GaAlPSb (space group Pmm2, no. 25) (uniaxial strain ε = -2.4% along [010]) was studied in DFT (PBEsol) (remark: doubtful: the gap is so narrow that the bands may be crossed or inverted), where its theoretical minimum direct band gap equals 0.163 eV.
marcasite-type FeSe2 (space group Pnnm) (+1% uniaxial strain along [001]) was studied in GW (G0W0 from PBE), where its theoretical minimum direct band gap equals 0.876 eV.
Hf3ZrO8 (space group Pmm2, no. 25) (+0.8% (001) biaxial strain) was studied in DFT (PBE), where its theoretical minimum direct band gap equals 4.383 eV.
K3NbO8 (space group I-42m) (+1.2% biaxial strain in the (100) plane) was studied in revTPSS, where its theoretical minimum direct band gap equals 3.148 eV.